First-principles data

We ran DFT (r2SCAN) on Nd4Ga2O9 [P21/c] (remark: 4f levels left out) and found that its ∂E_g/∂p is 25.6 meV/GPa, its calculated V(dE_g/dV) is -3.17 eV, its calculated logarithmic volume derivative of the minimum direct bandgap is -3.17 eV and its bulk modulus under hydrostatic loading is 124 GPa.